Calculations on C28H36S2 (P-1, No. 2) with r2SCAN+rVV10 yield a conventional cell volume (Z = 1) of 554.4 Å³.

With DFT (r2SCAN), we obtain for WIr4Al3 (P4/mmm, No. 123) a conventional cell volume (Z = 1) of 109.9 Å³.

Calculations on MgLa2SiO6 (R-3, No. 148) with DFT (PBEsol) yield a conventional cell volume (hexagonal axes) of 328.2 Å³ and a number of formula units Z of 3.

Calculations on HgMnSeTe (P-4m2, No. 115) with PET-OMat-S (machine-learned potential) (remark: not the ground state) yield a conventional cell volume (Z = 2) of 247.3 Å³.